CuScOS (P4/nmm, No. 129) by r²SCAN -> volume of the unit cell (8 atoms) 108.6 Å³